At the r²SCAN+rVV10 level, C13H19AlCl2N2 in C2/c shows an average volume of nitrogen atoms by Bader partitioning of 14.5 Å3, an average volume of hydrogen atoms by Bader partitioning of 7.2 Å3, an average volume of aluminum atoms by Bader partitioning of 4.6 Å3, an average volume of carbon atoms by Bader partitioning of 9.8 Å3 and an average volume of chlorine atoms by Bader partitioning of 37.8 Å3. According to r²SCAN, intermetallic Ca3MnNi8 in R3m has an elastic stiffness C11 of 179 GPa, an elastic stiffness C12 of 81.6 GPa, an elastic stiffness C13 of 75.4 GPa, an elastic stiffness C33 of 187 GPa, an elastic stiffness C44 of 43.3 GPa and an elastic stiffness C14 of -6.9 GPa.